Computed values

In experiments on MnB (orthorhombic, Pnma), the heat capacity is 35.8 J/(mol K) (298.15 K).
Task: estimate the DFT (r2SCAN) result for MnB (space group Cmcm).
Answer: heat capacity C_v at 50 K 1.4 J/(mol K), heat capacity C_v at 100 K 9.6 J/(mol K), heat capacity C_v at 200 K 25.4 J/(mol K), heat capacity C_v at 298 K 35.0 J/(mol K), heat capacity C_v at 600 K 45.2 J/(mol K) and heat capacity C_v at 1000 K 48.0 J/(mol K)

Q: What does DFT (r2SCAN) give for Fe2Zr3Ge4 (space group C2/m)?
A: The formation energy relative to the convex hull is 70 meV/atom, the E_coh per atom is 5.21 eV/atom, the electronic DOS g(E_F) is 0.37 per eV per atom, the Sommerfeld constant without mass enhancement is 7.83 mJ/(mol K²) and the ρ_calc is 7.42 g cm⁻³.

Task: estimate the DFT (r2SCAN) result for Cu3NiSc4 (space group P4/mmm).
Answer: formation energy relative to the convex hull 2 meV/atom, E_coh per atom 4.37 eV/atom, electronic DOS g(E_F) 0.66 per eV per atom, Sommerfeld constant without mass enhancement 12.40 mJ/(mol K²) and ρ_calc 5.37 g cm⁻³

Q: What does DFT (r2SCAN) give for Al6YCa (space group Pmm2)?
A: The formation energy relative to the convex hull is 62 meV/atom, the E_coh per atom is 3.78 eV/atom, the electronic DOS g(E_F) is 0.40 per eV per atom, the Sommerfeld constant without mass enhancement is 7.52 mJ/(mol K²) and the ρ_calc is 2.98 g cm⁻³.

Q: What does r2SCAN+rVV10 give for C10H8CoN6O4S2 (space group P-1)?
A: The S_vib at 50 K is 43 J/(mol K), the S_vib at 100 K is 127 J/(mol K), the S_vib at 200 K is 270 J/(mol K), the S_vib at 298 K is 394 J/(mol K), the S_vib at 600 K is 707 J/(mol K) and the S_vib at 1000 K is 1011 J/(mol K).

Task: estimate the DFT (r2SCAN) result for Ca24Sr5 (space group I-43m).
Answer: formation energy relative to the convex hull 37 meV/atom, E_coh per atom 2.00 eV/atom, electronic DOS g(E_F) 1.23 per eV per atom, Sommerfeld constant without mass enhancement 84.1 mJ/(mol K²) and ρ_calc 1.75 g cm⁻³

Task: estimate the DFT (r2SCAN) result for LaAu4Ga4 (space group P42/nmc).
Answer: formation energy relative to the convex hull 55 meV/atom, E_coh per atom 3.69 eV/atom, electronic DOS g(E_F) 0.40 per eV per atom, Sommerfeld constant without mass enhancement 8.46 mJ/(mol K²), ρ_calc 11.35 g cm⁻³ and heat of formation with spin-orbit effects included -0.488 eV/atom

Q: What does DFT (r2SCAN) give for CuCo2La4 (space group Cmcm)?
A: The formation energy relative to the convex hull is 138 meV/atom, the E_coh per atom is 4.11 eV/atom, the electronic DOS g(E_F) is 0.83 per eV per atom, the Sommerfeld constant without mass enhancement is 13.65 mJ/(mol K²) and the ρ_calc is 6.66 g cm⁻³.